Crystal & Space group & Case & Theory & Pair binding energy for E_F at the VBM (energy cost of separating the pair) [eV] & Pair binding energy for E_F at midgap (energy cost of separating the pair) [eV] & Pair binding energy for E_F at the CBM (energy cost of separating the pair) [eV] & Pair binding energy for neutral pair from neutral constituents (energy cost of separating the pair) [eV] \\
\hline
diamond cubic Si & Fd-3m & Bi on Si's site next to interstitial Ni & DFT-HSE06 & -0.20 & -0.20 & -0.14 & -0.14 \\